Simulation summary

monoclinic indium vanadate in C2/m, monoclinic, hole carriers / HSE06 + spin-orbit coupling / Seebeck coefficient at 600 K and a carrier concentration of 1e+18 cm⁻³ 751 uV/K / Seebeck coefficient at 600 K and a carrier concentration of 1e+19 cm⁻³ 552 uV/K / Seebeck coefficient at 600 K and a carrier concentration of 1e+20 cm⁻³ 355 uV/K / Seebeck coefficient at 600 K and a carrier concentration of 1e+21 cm⁻³ 171 uV/K
Ag3TaTe2Se2 in Cmm2, holes / r²SCAN + spin-orbit coupling / Seebeck coefficient at 600 K and a carrier concentration of 1e+18 cm⁻³ 528 uV/K / Seebeck coefficient at 600 K and a carrier concentration of 1e+19 cm⁻³ 334 uV/K / Seebeck coefficient at 600 K and a carrier concentration of 1e+20 cm⁻³ 173 uV/K / Seebeck coefficient at 600 K and a carrier concentration of 1e+21 cm⁻³ 87 uV/K
Ti3Pt4Sb4 in I-42m, tetragonal, electrons in the conduction band / r²SCAN + spin-orbit coupling (remark: The undoped crystal's own electrons and holes change the coefficient by 10 μV/K or more up to 10¹⁹ per cm³ at 900 K, and the second set's often at heavier doping and lower temperature too. Those values hang on the gap, and on giving electrons and holes the same relaxation time. HSE06 gives these bands a gap of 1.37 eV) / Seebeck coefficient at 600 K and a carrier concentration of 1e+18 cm⁻³ -634 uV/K / Seebeck coefficient at 600 K and a carrier concentration of 1e+19 cm⁻³ -442 uV/K / Seebeck coefficient at 600 K and a carrier concentration of 1e+20 cm⁻³ -259 uV/K / Seebeck coefficient at 600 K and a carrier concentration of 1e+21 cm⁻³ -130 uV/K
BaMg2Ti2O7 in Imm2, orthorhombic, electrons in the conduction band / r²SCAN + spin-orbit coupling / Seebeck coefficient at 600 K and a carrier concentration of 1e+18 cm⁻³ -752 uV/K / Seebeck coefficient at 600 K and a carrier concentration of 1e+19 cm⁻³ -554 uV/K / Seebeck coefficient at 600 K and a carrier concentration of 1e+20 cm⁻³ -355 uV/K / Seebeck coefficient at 600 K and a carrier concentration of 1e+21 cm⁻³ -158 uV/K